Calculated properties

We ran MACE-MPA-0 (machine-learned potential) on InScO3 in P3m1 and found that its volume of the unit cell (5 atoms) is 61.02 Å³ and its volume per atom is 12.21 Å³.
When CuSc₃O₆ in Ia3̄ is calculated with r²SCAN, the volume of the unit cell is 913.6 Å³ and the number of atoms in the cell is 80.
We ran r²SCAN on TmRhSb in Pnma and found that its volume of the unit cell (12 atoms) is 246.2 Å³.
We ran rev-vdW-DF2 on ReSSe in P6̄m2 and found that its volume of the unit cell (Z = 2) is 113.2 Å³.
We ran PBE on AuCu₂AsSe₄ in P4̄2m and found that its volume of the unit cell (8 atoms) is 189.4 Å³ and its volume per atom is 23.68 Å³.
When Au₄Li in I4/mmm is calculated with PET-OMat-S (machine-learned potential), the volume of the unit cell is 169.1 Å³ and the number of atoms in the cell is 10.
When Zr₅Sn₄ in P6₃/mcm is calculated with PBEsol, the volume of the unit cell (Z = 2) is 389.8 Å³.
We ran PET-OMat-S (machine-learned potential) on LiIn₂Ag in P4/mmm and found that its volume of the unit cell is 81.78 Å³ and its number of atoms in the cell is 4.
When SnPb₄C₃Ge₂ in P3m1 is calculated with PET-MAD-S 1.6 (machine-learned potential), the volume of the unit cell (10 atoms) is 225.3 Å³.
When WReSe₄ in P6̄m2 is calculated with rev-vdW-DF2, the volume of the unit cell is 122.5 Å³, the number of atoms in the cell is 6 and the volume per atom is 20.42 Å³.
When Ti₆MoGa in P6̄m2 is calculated with r²SCAN, the volume of the unit cell (Z = 1) is 132.5 Å³.
When C₇H₁₅ClN₂O₄ in P1 is calculated with r2SCAN+rVV10, the volume of the unit cell is 470.4 Å³ and the number of atoms in the cell is 58.
When CsInMo₂O₈ in P3̄ is calculated with r²SCAN, the volume of the unit cell (12 atoms) is 235.7 Å³.
When tetragonal thallium indium diselenide in I4/mcm is calculated with revPBE+D3, the volume of the unit cell is 437.0 Å³, the number of atoms in the cell is 16 and the volume per atom is 27.31 Å³.
We ran r²SCAN on TiPtSi in P6̄2m and found that its volume of the unit cell (9 atoms) is 133.5 Å³ and its volume per atom is 14.83 Å³.
We ran r²SCAN on Tl₃Fe₅O₉ in P1̄ and found that its volume of the unit cell is 241.7 Å³, its number of formula units Z is 1 and its volume per atom is 14.22 Å³.
When BaCaAlTaO₆ in F4̄3m is calculated with r²SCAN, the volume of the unit cell is 480.4 Å³, the number of atoms in the cell is 40 and the volume per atom is 12.01 Å³.
We ran r2SCAN+rVV10 on Sm₂Te₃ (samarium(III) telluride) in Pnma and found that its volume of the unit cell (Z = 4) is 628.0 Å³ and its volume per atom is 31.40 Å³.
We ran MS2 on Co₅Pb in Cmmm (remark: doubtful) and found that its volume of the unit cell (12 atoms) is 154.8 Å³.
We ran WC on PdMg in R3̄m and found that its volume of the unit cell (hexagonal axes, Z = 3) is 97.08 Å³.
When HfSiC₂ in R3m is calculated with r²SCAN, the volume of the unit cell (hexagonal axes, Z = 3) is 157.2 Å³.
When Hf₃Zr₃O₂ in P1 is calculated with PBEsol, the volume of the unit cell is 136.4 Å³ and the number of atoms in the cell is 8.
We ran rev-vdW-DF2 on CN₂OSe₂ in P2₁2₁2₁ and found that its volume of the unit cell is 435.8 Å³ and its number of formula units Z is 4.
When NbSI3 in C2 is calculated with r2SCAN+rVV10, the volume of the unit cell (20 atoms) is 709.2 Å³ and the volume per atom is 35.46 Å³.